{"formula": "Ce1 Li4 Sc3 Se8", "sg": "R-3m, No. 166", "xc": "r2SCAN meta-GGA", "enthalpy of formation [eV atom⁻¹]": -1.8}
{"formula": "ordered Hf0.5Zr1.5Ag", "sg": "P4mm, No. 99", "xc": "r2SCAN meta-GGA", "enthalpy of formation [eV atom⁻¹]": -0.1}